[r²SCAN] orthorhombic Bi₂WO₆ (Pca2₁, no. 29): unit-cell volume = 499.0 Å³, number of formula units Z = 4
[CHGNet 0.3.0 (machine-learned potential)] blue gold (AuIn₂): unit-cell volume = 299.6 Å³, number of atoms in the cell = 12
[GGA-PBEsol] CdNi2O4 (Fd-3m): unit-cell volume = 602.7 Å³, number of atoms in the cell = 56
[r²SCAN] pyrochlore Lu₂Pt₂O₇: unit-cell volume = 1025 Å³, number of formula units Z = 8